r2SCAN meta-GGA gives BHgMg2N3 (I4/mmm, No. 139) a volume of the unit cell of 340.2 Å³, a number of formula units Z of 4 and a volume per atom of 12.15 Å³.

r2SCAN meta-GGA gives KO8P2Sb (R-3, No. 148) a volume of the unit cell (hexagonal axes, Z = 3) of 503.6 Å³.

r2SCAN meta-GGA gives O5TiW (I4mm, No. 107) a unit cell volume (14 atoms) of 243.9 Å³ and a volume per atom of 17.42 Å³.

r2SCAN+rVV10 gives AgCl4NaPb (Imma, No. 74) a unit cell volume of 757.1 Å³, a number of atoms in the cell of 28 and a volume per atom of 27.04 Å³.

r2SCAN+SOC predicts that Al2InNSb2 (Cm, No. 8) has a cell volume (Z = 2) of 279.3 Å³.

SOGGA predicts that CoMoP (P-62m, No. 189) has a unit cell volume of 105.4 Å³ and a number of formula units Z of 3.

DFT-LDA predicts that Al2Au2MgNiZr3 (Amm2, No. 38) has a unit cell volume of 312.5 Å³ and a number of formula units Z of 2.

r2SCAN meta-GGA predicts that AlF3 (aluminum trifluoride) (Im-3, No. 204) has a unit cell volume (Z = 8) of 352.6 Å³ and a volume per atom of 11.02 Å³.